Simulation summary

| formula | space group | case | method | remark | lattice strain Δd/d_0 of the (101̄0) planes [%] |
|---|---|---|---|---|---|
| rhombohedral Ga₃In₂As₂Sb₃ | R3m | (101̄0)-plane biaxial strain: -1% | r²SCAN | - | 0.753 |
| rhombohedral ZnHgO₂ | R3̄m | (101̄0)-plane biaxial strain: -2.4% | HSE | doubtful: a label or description may not fit the structure that was computed | 1.390 |